When tetragonal ZnPtRhTi(100) (I-4m2) (8.0 Å thick film) is calculated with AM05, the theoretical electronic band gap is 0.0 eV. When hexagonal Ag5Pt (P-62m) is calculated with EAM (force field), the isotropic shear modulus μ (Hill approximation) is 38.57 GPa, the E_Hill is 104.6 GPa, the C11 is 182.4 GPa, the C12 is 104.2 GPa, the C13 is 77.13 GPa and the C33 is 210.0 GPa. We ran r²SCAN on a neutral Zn vacancy in anti-bixbyite zinc nitride (at the Zn-rich extreme) and found that its ΔEf without atomic relaxation is 3.77 eV and its change in total magnetic moment is 0.0 Bohr magnetons. When orthorhombic Ge3Si3C2 (Pmm2) (P = 1.5 GPa) is calculated with LDA, the V/N is 15 Å³/atom. We ran r²SCAN on monoclinic Zn4CuNi (C2/m) and found that its elastic shear modulus is 40.2 GPa, its E-modulus is 109 GPa, its Poisson's ratio (μ) is 0.36, its density ρ is 8.42 g/cc, its hydrostatic bulk modulus is 128 GPa and its universal anisotropy is 12. When orthorhombic PuHgCsSe3 (Cmcm) is calculated with r²SCAN+rVV10, the net spin moment is 0.8 μ_B/atom. We ran r²SCAN+rVV10 on 119Sn Mössbauer spectroscopy of tetragonal SnGa2CdAs4 (I-42m) and found that its tin isomer shift referenced to SnO2 or CaSnO3 is 1.78 mm/s, its electric quadrupole splitting at the tin nucleus is 0.21 mm/s, its EFG Vzz (Sn) is -2.58 ×10²¹ V/m² and its Sn quadrupolar asymmetry parameter ηQ is 0.00. When monoclinic Ti4W (C2/m) is calculated with LDA (remark: doubtful: it includes the strain energy of another functional's geometry), the formation enthalpy is 0.0 eV atom⁻¹. We ran HSE06 on MgZn11Ti24O60 (Imm2) and found that its theoretical electronic band gap is 4.7 eV. When hexagonal NiMnP(11-21) (P-62m) (terminated by 2 P, with 2 Mn beneath) is calculated with r²SCAN, the work function is 4.5 eV. When rhombohedral InSc2S (R-3m) is calculated with PET-OMat-S (machine-learned potential) (remark: without LO-TO splitting), the top zone-centre optical mode is 342 1/cm. We ran r²SCAN on Pt5Cu2In (Pbam) and found that its spectral reflectance R(λ) at 450 nm is 61 %, its spectral reflectance R(λ) at 550 nm is 67 %, its spectral reflectance R(λ) at 633 nm is 69 % and its spectral reflectance R(λ) at 650 nm is 69 %. We ran evGW0@r²SCAN on ilmenite-type zinc metasilicate (R-3) and found that its theoretical electronic band gap is 6.9 eV. When trigonal CrZnAgF6 (P-31c) is calculated with r²SCAN+U, the K/μ is 3.36, the P-wave velocity VP is 4.17 km s⁻¹, the transverse sound velocity is 1.93 km s⁻¹, the Debye-averaged speed of sound is 2.17 km s⁻¹, the TD is 270 K and the minimum phonon thermal conductivity is 0.78 W/(m·K). When hexagonal Bi5HfY3 (P63/mcm) is calculated with r²SCAN+rVV10, the 4d orbital population per Y atom (occupied states) is 2.0, the 5d orbital population per Hf atom (occupied states) is 3.1, the centre of gravity of the occupied Hf 5d states with respect to the Fermi energy is -2.33 eV, the 6s orbital population per Bi atom (occupied states) is 1.7, the centre of gravity of the occupied Bi 6s states with respect to the Fermi energy is -11.15 eV and the 6p orbital population per Bi atom (occupied states) is 3.6. When trigonal CuAg2Sc3 (P-3m1) is calculated with MACE-MPA-0 (machine-learned potential) (remark: without LO-TO splitting), the top zone-centre optical mode is 184 1/cm.